Calculated properties

At the PBEsol+DMFT at 600 K with a fixed double counting level, Ni$_2$Pd$_3$ in R$\bar{3}$m, rhombohedral (double counting: fixed, bands: pbesol, kelvin: 600) shows a spectral weight on magnetic ions normalised to the total at the poorer edge of the DMFT energy gap, assigned 0 if there is no gap or a broad band sets it of 0.00 %.
According to vdW-DF-cx, the Au$_{\mathrm{V}}$ defect in NbVO$_5$ in Pnma, orthorhombic (1/4 substitution) has a largest atomic spin magnetic moment of 0.002 Bohr magnetons.
According to LDA, the v$_{\mathrm{Ag}}^{0}$ defect (next to 2 S) in Ag$_2$TeS in Cmc2$_1$, orthorhombic (32-atom host supercell) has an electronic density of states near the Fermi level (within about 0.4 eV) of 0.175 states/eV per atom.
At the r²SCAN level, TaRhSi in Pnma, orthorhombic shows a silicon electric field gradient (V$_{zz}$) of -0.73 ×10²¹ V/m² and a Si-site field-gradient asymmetry parameter of 0.64.
According to r²SCAN+rVV10, Cs2TlInSb2 in P-1 (no spin) has a heat of formation of -0.5 eV atom⁻¹.
According to r²SCAN+U, SrLaCuRuO$_6$ in Pc, monoclinic has a Curie–Weiss θ of -85 K.
According to HSE06, the LaV(PO$_4$)$_2$(100) surface in C2, monoclinic (top layer O, then O, from the bulk band edges) has a surface electron affinity χ of 5.0 eV.
According to HSE06, Ba$_4$InIr$_3$O$_{12}$ in C2/m, monoclinic has an electronic part of the relative permittivity (ε$_{el}$) of 6.17, a real part of the refractive index of 2.48, a n$_{max}$ − n$_{min}$ of 0.865, a sub-gap reflectivity R of 0.182 and an α$_{el}$ of 43.1 Å³ per formula unit.